Computed values

Calculations on the Cs-Na-Bi compound Cs2NaBi (P63/mmc, hexagonal) with PBEsol yield a unit cell volume of 367.3 Å³ and a number of atoms in the cell of 8.

Calculations on FeGaB (iron gallium boride) (R-3m, rhombohedral) with r²SCAN yield a unit cell volume (hexagonal axes, Z = 6) of 202.3 Å³.